Calculated properties

crystal & symmetry & system & method & remark & result \\
\hline
Ag2 In1 S4 Sc1 & No. 82 & T = 300 K & DFT-r2SCAN & - & lattice thermal conductivity (a) 0.62 W/(m K); lattice thermal conductivity (b) 0.62 W/(m K); lattice thermal conductivity (c) 0.54 W/(m K) \\
N1 Ta1 Ti1 & No. 156 & (01$\bar{1}$1) slab & DFT-r2SCAN & on the TiN side of (01−11), next to Ta and Ti & barrier to splitting adsorbed CO2 in r2SCAN 0.11 eV; energy of CO2's fragments side by side in r2SCAN -5.07 eV \\
Al3 Zn5 & No. 65 & - & DFT-r2SCAN & metallic, and in good metals electrons carry most of the heat & bulk over shear modulus 3.58; longitudinal sound speed 4.65 km/s; transverse sound speed 2.10 km/s; mean sound speed 2.37 km/s; Debye temperature 285 K; minimum lattice thermal conductivity 0.81 W/(m K) \\
TiI2Cl & Cmcm & - & r2SCAN+U+rVV10 & - & distance to the next valence band of its spin 0.00 eV \\
Co1 Ni1 V1 Zn1 & No. 99 & - & DFT-r2SCAN & - & states at the Fermi level 0.67 per eV per atom \\
In1 Sn1 & No. 11 & - & DFT-r2SCAN & - & states at Fermi level with spin-orbit coupling 0.47 per eV per atom \\
Li3 O3 Sb1 & No. 217 & - & DFT-r2SCAN & - & gap slope with pressure -1.3 meV/GPa; calculated gap slope with log volume 0.08 eV; calculated least direct gap slope with log volume -0.10 eV; hydrostatic bulk modulus 59.0 GPa \\
Mg1 N2 Sn1 & No. 33 & - & r2SCAN+rVV10 & - & volume 13.8 Å³/atom \\
Hf1 Mo1 Si1 & No. 62 & - & DFT-r2SCAN & - & energy of formation -0.74 eV/atom \\
Cs2 Sb2 Sr1 Yb1 & No. 115 & - & r2SCAN+rVV10 & - & field gradient Vzz (Cs) -0.41 ×10²¹ V/m²; field gradient's asymmetry (Cs) 0.35; quadrupole coupling size (Cs) 0.034 MHz; highest NQR line (Cs) 0.007 MHz; field gradient Vzz (Sr) 3.30 ×10²¹ V/m²; field gradient's asymmetry (Sr) 0.00 \\
ErPtBi & F-43m & - & SOGGA11 & - & net moment 0.92 μB/atom \\
Ta2PdSi2 & Immm & - & DFT-HSE06 & without LO-TO splitting & top optical phonon 506 cm-1 \\
cubic Sc$_{2}$O$_{3}$ & No. 206 & $\mathrm{Si_{Sc}}$-$\mathrm{V_{O}}$ complex & DFT-r2SCAN & - & transition level above valence band (+3/+2) 2.90 eV; transition level above valence band (+2/+1) 3.37 eV; transition level above valence band (+1/-1) 3.95 eV; transition level above valence band (-1/-3) 4.41 eV \\
Co11 Ga5 Mn4 & No. 166 & neutral $\mathrm{V_{Ga}}$, Ga-rich growth conditions, 6c site at fractional coordinates (0, 0, 0.3) & DFT-r2SCAN & ends as Co on Ga's site beside a vacancy of Co & defect formation energy 1.77 eV \\
Bi1 Mg3 Zn1 & No. 11 & - & DFT-r2SCAN & - & colour CIELAB (L*) 83; colour CIELAB (a*) 0.00; colour CIELAB (b*) -1; colour CIELAB (C*) 1 \\
Ti$_{0.256}$Zr$_{0.744}$S$_{2}$ & No. 164 & substitutionally disordered alloy & DFT-HSE06 & - & least direct gap at the points calculated 2.35 eV; calculated gap bowing 0.35 eV \\